Crystal  Symmetry  Case  Method  Result
HfMg  P4/nmm  on the lattice of HfCd  r2SCAN meta-GGA  bulk resistivity × MFP, c direction 26.25 10⁻¹⁶ Ω m²
Ba2TiTe4  P21/m  -  r2SCAN+rVV10  distance to the convex hull 36 meV per atom; atomization energy per atom 4.30 eV per atom; density 5.25 g/cm3; formation enthalpy with spin-orbit coupling -1.521 eV per atom